N2 O1 S3 in Cc; r2SCAN+D4; density ρ 2.10 g/cm^3; decomposition energy ΔEd (compound minus competing phases) 388 meV atom⁻¹
C4 K1 N3 in P-6m2; r²SCAN; density ρ 2.23 g/cm^3; decomposition energy ΔEd (compound minus competing phases) 221 meV atom⁻¹; atomization energy per atom 5.68 eV atom⁻¹
Mo1 P6 in Cmmm; r²SCAN; density ρ 3.92 g/cm^3; decomposition energy ΔEd (compound minus competing phases) 165 meV atom⁻¹; atomization energy per atom 3.82 eV atom⁻¹; DOS at the Fermi level 0.25 per eV per atom
H1 Pd1 in P63mc; r²SCAN; density ρ 9.56 g/cm^3; atomization energy per atom 3.31 eV atom⁻¹; DOS at the Fermi level 0.224 per eV per atom; vs experiment: H1 Pd1 (Fm-3m): cohesive energy 3.29 eV per atom